Calculated properties

Crystal	Space group	Method	Remark	Result
BNH	#12	r2SCAN+rVV10	-	conventional cell volume (Z = 8) 205.4 Å³
GaAlBSb3	#8	r2SCAN meta-GGA	-	cell volume V 301.6 Å³; number of atoms in the cell 12
ScSbSe3	P21/m	rVV10	-	volume of the unit cell 271.4 Å³; number of formula units Z 2
Cd5S3Te2	#119	HSE06 hybrid DFT	-	conventional cell volume 582.1 Å³; number of formula units Z 2
MoGe	#198	r2SCAN meta-GGA	-	unit cell volume (Z = 4) 122.8 Å³
MgTiN2	#59	r2SCAN meta-GGA	-	cell volume V (Z = 2) 93.04 Å³
TiSnO4	#65	DFT (PBEsol)	-	volume of the conventional unit cell 135.5 Å³; number of formula units Z 2; volume per atom 11.29 Å³
ScNb4Cu	#123	rVV10	-	volume of the unit cell 109.1 Å³; number of formula units Z 1
Ga2AlB2As5	#8	MACE-MPA-0 (machine-learned potential)	-	cell volume V (Z = 2) 388.7 Å³
AgCuPtF6	P42nm	r2SCAN meta-GGA	-	unit cell volume (18 atoms) 248.8 Å³
TaB	#62	optB88-vdW	-	cell volume V 90.78 Å³; number of formula units Z 4; volume per atom 11.35 Å³
trigonal Te	#152	CHGNet 0.3.0 (machine-learned potential)	doubtful: it relaxed to a cell whose proportions differ from the given one's by over 8%	cell volume V 114.8 Å³; number of atoms in the cell 3
SrLaAlGeO6	#216	r2SCAN meta-GGA	-	cell volume V (Z = 4) 438.4 Å³
Ba2Zn2B6O13	#2	r2SCAN+rVV10	-	unit-cell volume (Z = 2) 542.3 Å³
C18H20N2O6S2	#5	r2SCAN+rVV10	-	cell volume V (96 atoms) 902.4 Å³
RbLuS2	P63/mmc	r2SCAN meta-GGA	-	volume of the unit cell 208.8 Å³; number of formula units Z 2
ordered In0.5Ga0.5P0.5Sb0.5	#6	MACE-MPA-0 (machine-learned potential)	-	volume of the conventional unit cell (16 atoms) 448.5 Å³
B2 LuAu	-	DFT (PBEsol)	-	volume of the unit cell (Z = 1) 42.14 Å³; volume per atom 21.07 Å³
Li4YVO6	#5	DFT (PBE)	-	unit-cell volume (24 atoms) 235.8 Å³
ErRhIn5	P4/mmm	MACE-MPA-0 (machine-learned potential)	-	unit cell volume 163.3 Å³; number of formula units Z 1; volume per atom 23.32 Å³
hcp Y	-	r2SCAN+rVV10	-	unit cell volume 66.29 Å³; number of atoms in the cell 2
alpha-PbO2-type GeO2	#60	rigid-ion Morse (force field)	-	volume of the conventional unit cell (Z = 4) 112.2 Å³
MgZn2Se2Te	#156	r2SCAN meta-GGA	-	volume of the unit cell (12 atoms) 310.7 Å³; volume per atom 25.89 Å³
In2BSb3	I-4m2	PET-OMAD-S (machine-learned potential)	-	cell volume V 338.4 Å³; number of formula units Z 2; volume per atom 28.20 Å³
Ag2CrO4	Pnma	DFT (PBEsol)	-	cell volume V (28 atoms) 374.1 Å³
MoNi8	#139	r2SCAN meta-GGA	-	unit-cell volume 196.7 Å³; number of formula units Z 2
MnVCo6Al4	#139	DFT (PBEsol)	-	volume of the unit cell 271.8 Å³; number of atoms in the cell 24
Pt2PdNi3	P3m1	DFT (PBEsol)	-	unit cell volume (Z = 1) 77.68 Å³
H2Si3CO5	#8	r2SCAN+rVV10	-	unit cell volume (44 atoms) 664.4 Å³
AuSi4P2	C2/m	SG4	-	unit cell volume 237.8 Å³; number of atoms in the cell 14
YPd2ZnGa2	#164	r2SCAN meta-GGA	-	unit cell volume (Z = 1) 105.5 Å³
TaPO5	#129	vdW-DF3-opt2	-	unit cell volume 167.8 Å³; number of atoms in the cell 14